Calculated properties

r2SCAN+rVV10 gives Ba6Mg2Bi (space group P-62m) a unit cell volume of 438.5 Å³, a number of formula units Z of 1 and a volume per atom of 48.72 Å³.

DFT-r2SCAN gives Ga2Sr2Si (space group C2/m) a volume of the conventional unit cell of 531.2 Å³ and a number of formula units Z of 4.

optB86b-vdW predicts that rock-salt AgCl (space group Fm-3m) has a volume of the unit cell (8 atoms) of 168.2 Å³ and a volume per atom of 21.03 Å³.

DFT-r2SCAN predicts that Ag3Li (space group I4/mmm) has a unit cell volume (Z = 2) of 132.4 Å³ and a volume per atom of 16.55 Å³.

SevenNet-l3i5 (machine-learned potential) gives HfO2 (space group P42/nmc) a conventional cell volume of 67.51 Å³ and a number of atoms in the cell of 6.

DFT-r2SCAN gives Ti2ScB4N (space group R3m) a conventional cell volume (hexagonal axes, 24 atoms) of 221.5 Å³.

DFT-r2SCAN gives LaO3 (space group Cmcm) a cell volume V of 215.4 Å³ and a number of formula units Z of 4.

MACE-MPA-0 (machine-learned potential) predicts that AlIn2NSb2 (space group I-4m2) has a volume of the unit cell of 313.7 Å³ and a number of formula units Z of 2.

DFT-HSE06 gives ZnYSi (space group I41md) a conventional cell volume (12 atoms) of 237.5 Å³ and a volume per atom of 19.80 Å³.

r2SCAN+U predicts that Sr3Fe2O5 (space group Immm) has a volume of the conventional unit cell (20 atoms) of 291.2 Å³.

r2SCAN+U predicts that VO4B (space group P3) has a unit cell volume of 108.4 Å³, a number of atoms in the cell of 6 and a volume per atom of 18.07 Å³.

DFT-r2SCAN predicts that WHf3N6 (space group R-3) has a unit cell volume (hexagonal axes, 60 atoms) of 735.0 Å³.